DFT results

tetragonal Sr<sub>4</sub>Au<sub>2</sub>N (space group I4/mmm, No. 139), neutral Au antisite on the Sr site (14-fold site), 35-atom supercell by rev-vdW-DF2 -> density of states within about 0.4 eV of the Fermi energy 0.486 states/eV per atom
tetragonal ZrTaV<sub>2</sub>Ge<sub>2</sub> (space group P4mm, No. 99) by HSE06 -> density of states within about 0.4 eV of the Fermi energy 0.323 states/eV per atom
rhombohedral Zr<sub>2</sub>IrCo (space group R-3m, No. 166), using the Ti<sub>2</sub>IrCo cell parameters by OFR2 -> density of states within about 0.4 eV of the Fermi energy 0.613 states/eV per atom, max. atomic spin moment m<sub>s</sub> 1.008 μ_B
orthorhombic NbMoCo<sub>6</sub> (space group Pmm2, No. 25), W incorporated on the Mo sublattice, 1 of 4 replaced by r2SCAN+rVV10 -> density of states within about 0.4 eV of the Fermi energy 0.848 states/eV per atom, electron spin polarization in an energy window around E<sub>F</sub> -41.17 %, net spin magnetization integrated over the cell 24.74 μ_B, max. atomic spin moment m<sub>s</sub> 1.385 μ_B
orthorhombic PuRuB<sub>4</sub> (space group Cmmm, No. 65) by TM (remark: not the ground state) -> density of states within about 0.4 eV of the Fermi energy 0.650 states/eV per atom, electron spin polarization in an energy window around E<sub>F</sub> 60.66 %, max. atomic spin moment m<sub>s</sub> 4.484 μ_B
Ba5Al5P (space group P-6m2) by MS-PBEl -> density of states within about 0.4 eV of the Fermi energy 0.351 states/eV per atom
Sr2Pd3AgBi4 (space group P-4m2), neutral O interstitial, 30-atom cell by r²SCAN -> density of states within about 0.4 eV of the Fermi energy 0.406 states/eV per atom
orthorhombic Hf<sub>3</sub>Zr<sub>2</sub>MnGaSb<sub>2</sub> (space group Amm2, No. 38), nonmagnetic calculation by PBEsol -> density of states within about 0.4 eV of the Fermi energy 0.947 states/eV per atom, E − E<sub>FM</sub> (FM-initialized reference) 856.6 meV per Mn atom
SrMgRh2Ge2 (space group P4mm), Sn substituting for Ge (site 1 of 2), 1 in 8 by r2SCAN+SOC -> density of states within about 0.4 eV of the Fermi energy 0.383 states/eV per atom
Hf4TiS4Se6 (space group P3m1), neutral Se vacancy (site 2 of 6), 45-atom cell by rVV10 -> density of states within about 0.4 eV of the Fermi energy 0.327 states/eV per atom
Sc5SbTe4 (space group I4/m) by r²SCAN -> density of states within about 0.4 eV of the Fermi energy 0.699 states/eV per atom
trigonal Hf<sub>2</sub>ZrNbS<sub>8</sub> (space group P3m1, No. 156), at a pressure of 6 GPa by HSE06+D3(BJ) -> density of states within about 0.4 eV of the Fermi energy 0.162 states/eV per atom
rhombohedral GeSi<sub>6</sub>C (space group R3m, No. 160) by optPBE-vdW -> density of states within about 0.4 eV of the Fermi energy 0.052 states/eV per atom
trigonal ordered Ba<sub>0.5</sub>Ca<sub>0.5</sub>CuSi (space group P-3m1, No. 164) by HSE06 -> density of states within about 0.4 eV of the Fermi energy 0.415 states/eV per atom
orthorhombic Cu<sub>2</sub>CrSe<sub>4</sub> (space group Ama2, No. 40) by LDA -> density of states within about 0.4 eV of the Fermi energy 0.607 states/eV per atom, electron spin polarization in an energy window around E<sub>F</sub> 22.99 %, max. atomic spin moment m<sub>s</sub> 1.439 μ_B
trigonal LaRhSn (space group P31m, No. 157), Bi incorporated on the Sn sublattice, 1 of 9 replaced by PBEsol -> density of states within about 0.4 eV of the Fermi energy 0.601 states/eV per atom
BaMnPF (space group P4/nmm) by SOGGA11 -> density of states within about 0.4 eV of the Fermi energy 0.622 states/eV per atom, electron spin polarization in an energy window around E<sub>F</sub> -53.00 %, max. atomic spin moment m<sub>s</sub> 1.221 μ_B
monoclinic La<sub>3</sub>YSc<sub>2</sub>O<sub>6</sub> (space group C2/m, No. 12) by optPBE-vdW -> density of states within about 0.4 eV of the Fermi energy 0.357 states/eV per atom
monoclinic Fe<sub>3</sub>Co<sub>2</sub>Ni (space group P2/m, No. 10) by LDA -> density of states within about 0.4 eV of the Fermi energy 1.151 states/eV per atom, electron spin polarization in an energy window around E<sub>F</sub> -51.61 %, max. atomic spin moment m<sub>s</sub> 2.551 μ_B
tetragonal W<sub>2</sub>Rh<sub>9</sub>Zn (space group P4/mmm, No. 123) by r2SCAN-L -> density of states within about 0.4 eV of the Fermi energy 0.769 states/eV per atom
triclinic Ge<sub>15</sub>C (space group P1, No. 1), neutral Ge monovacancy (site 2 of 15), 32-atom supercell by LDA -> density of states within about 0.4 eV of the Fermi energy 0.192 states/eV per atom
hexagonal YNi<sub>3</sub>Si<sub>2</sub> (space group P6<sub>3</sub>/mmc, No. 194) by vdW-DF3-opt1 -> density of states within about 0.4 eV of the Fermi energy 0.582 states/eV per atom
A15 Ta<sub>3</sub>Sn, Mg incorporated on the Ta sublattice, 1 of 24 replaced by HISS -> density of states within about 0.4 eV of the Fermi energy 0.592 states/eV per atom
rhombohedral CaAg<sub>2</sub>Au<sub>3</sub> (space group R3m, No. 160) by HSE06 -> density of states within about 0.4 eV of the Fermi energy 0.287 states/eV per atom, frequency of the highest optical mode at Γ in the computed cell 216.6 cm^-1, CaAu<sub>5</sub>–CaAg<sub>5</sub> mixing energy (F-43m endmembers as reference) -55.97 meV atom⁻¹
Sc4IrCu2In (space group R-3m) by SOGGA -> density of states within about 0.4 eV of the Fermi energy 0.657 states/eV per atom
tetragonal Fe<sub>4</sub>IrCoSi<sub>2</sub> (space group P-4m2, No. 115), Al incorporated on the Si sublattice, 1 of 8 replaced by HSE12s -> density of states within about 0.4 eV of the Fermi energy 0.203 states/eV per atom, electron spin polarization in an energy window around E<sub>F</sub> 20.23 %, net spin magnetization integrated over the cell 53.27 μ_B, max. atomic spin moment m<sub>s</sub> 3.384 μ_B
TiNb5Al2C4 (space group P3m1), Sn substituting for Nb (site 2 of 5), 1 in 20 by HSE06 -> density of states within about 0.4 eV of the Fermi energy 0.269 states/eV per atom
monoclinic AlSbSe<sub>4</sub> (space group C2/m, No. 12) by r2SCAN+D3(BJ)-ATM -> density of states within about 0.4 eV of the Fermi energy 0.454 states/eV per atom
trigonal CoAg<sub>2</sub>Cu (space group P3m1, No. 156), Cd incorporated on the Cu sublattice (next to 3 Ag, 3 Co and 6 Cu), x_Cd = 8.33% by r²SCAN (remark: doubtful: the cells may differ in a second way, such as a distortion that only some of them made, so their differences needn't come from the stated change) -> density of states within about 0.4 eV of the Fermi energy 0.472 states/eV per atom, electron spin polarization in an energy window around E<sub>F</sub> -42.40 %, net spin magnetization integrated over the cell 22.75 μ_B
zeta phase FeZn<sub>13</sub>, (001) biaxial strain, ε = -1.2% by LDA -> density of states within about 0.4 eV of the Fermi energy 0.288 states/eV per atom
orthorhombic MgZr<sub>2</sub>In (space group Cmmm, No. 65) by r²SCAN -> density of states within about 0.4 eV of the Fermi energy 0.779 states/eV per atom
SrMg2Pd (space group Cmcm), neutral Mg vacancy, 32-atom cell by PBEsol -> density of states within about 0.4 eV of the Fermi energy 0.540 states/eV per atom